Simulation summary

r2SCAN+rVV10 predicts that V4Se4S5I4 in P4/nmm has a total spin moment per formula unit of 0.00 μB.
r2SCAN+U predicts that NaNiCo₂F₈ (sodium nickel cobalt fluoride) in Cmmm has a total spin moment per formula unit of 5.00 μB.
r2SCAN meta-GGA predicts that Ta₂V₃W₆ intermetallic in C2/m has a total spin moment per formula unit of 0.75 μB.
r2SCAN+rVV10 gives Zn₃In₂Ge₃Te₉ in P3m1 a total spin moment per formula unit of 0.00 μB.
r2SCAN+SOC predicts that BiRuO3 in Pm-3m (remark: another spin order may be lower) has a total spin moment per formula unit of 1.26 μB.
SCAN predicts that TiSiCSn in R3m (remark: another spin order may be lower) has a total spin moment per formula unit of 0.52 μB.
GGA-PBEsol predicts that LaGa₂ intermetallic in P6/mmm has a total spin moment per formula unit of 0.00 μB.
r2SCAN meta-GGA predicts that Ni₈O₇ (nickel oxide) in Pmmm has a total spin moment per formula unit of 0.00 μB.
r2SCAN+U gives SrCuMn₂O₅ (strontium copper manganese oxide) in Pbcn a total spin moment per formula unit of 7.00 μB.
GGA-PBEsol gives V6GeAl in Pm-3 a total spin moment per formula unit of 1.15 μB.
GGA-PBE gives Ca₂CrVO₆ (calcium chromium vanadium oxide) in P2₁/c a total spin moment per formula unit of 0.00 μB.
GGA-PBEsol predicts that Co₄PtNi intermetallic in P6̄m2 (remark: another spin order may be lower) has a total spin moment per formula unit of 7.78 μB.
MS1 predicts that Rh3CuNi4 in P4/mmm (remark: another spin order may be lower) has a total spin moment per formula unit of 5.61 μB.
GGA-PBE predicts that Rb₂Pt₃Se₄ (rubidium platinum selenide) in Fmmm has a total spin moment per formula unit of 0.00 μB.
r2SCAN+rVV10 gives Cs₂Mo₃P₃ (cesium molybdenum phosphide) in P6̄m2 a total spin moment per formula unit of 0.00 μB.
r2SCAN meta-GGA gives MnPd₄Bi intermetallic in C2/m a total spin moment per formula unit of 0.00 μB.
r2SCAN meta-GGA gives La₂Ni₃Pb₂ intermetallic in R3̄m a total spin moment per formula unit of 0.00 μB.
WC predicts that Ti₃VO₈ (titanium vanadium oxide) in Immm (remark: another spin order may be lower) has a total spin moment per formula unit of 0.99 μB.
GGA-PBE predicts that Ba2GdNbO6 in I4/m has a total spin moment per formula unit of 7.0 μB.
r2SCAN meta-GGA gives Li₄AgCl₅ (lithium silver chloride) in I4/m a total spin moment per formula unit of 0.00 μB.
HSE06+D3 gives Cs₂Hg₃Ge₂ (cesium mercury germanide) in I2₁3 a total spin moment per formula unit of 0.00 μB.
r2SCAN meta-GGA gives Bi2MoO6 in Cmce a total spin moment per formula unit of 0.00 μB.
HSE06 hybrid DFT gives tetragonal antiperovskite Cr₃NAs a total spin moment per formula unit of 3.73 μB.
r2SCAN+rVV10 gives Y2Ni2I in Cmcm (remark: the magnetic order is undecided) a total spin moment per formula unit of 0.00 μB.
r2SCAN+rVV10 predicts that IrZnGa intermetallic in C2/c has a total spin moment per formula unit of 0.00 μB.
HSE06 hybrid DFT predicts that MnNi₅Ga₆ intermetallic in Immm (remark: not the ground state; doubtful: it relaxed to a cell whose proportions differ from the given one's by over 8%) has a total spin moment per formula unit of 4.47 μB.
r2SCAN+rVV10 predicts that Ca₅Sb₂ (calcium antimonide) in C2/c has a total spin moment per formula unit of 1.97 μB.
HSE06 hybrid DFT gives barium fluorotitanate (BaTiF₆) in Fm3̄m a total spin moment per formula unit of 0.00 μB.
r2SCAN+rVV10 gives Sc₅Co₂In₄ intermetallic in Pbam a total spin moment per formula unit of 0.00 μB.
GGA-PBE predicts that manganochromite (manganese(II) chromite) has a total spin moment per formula unit of 1.00 μB.
r2SCAN meta-GGA gives TiNb₂In₂ intermetallic in R3̄m a total spin moment per formula unit of 0.52 μB.
r2SCAN meta-GGA gives Ca₅Mn₃Tc₈O₂₄ (calcium manganese technetium oxide) in R3 a total spin moment per formula unit of 15.00 μB.